Calculated properties

Task: estimate the r²SCAN result for ScRu2Al2 (P4/mbm).
Answer: mean Sc Bader volume 10.9 Å³, mean Ru Bader volume 25.4 Å³ and mean Al Bader volume 7.0 Å³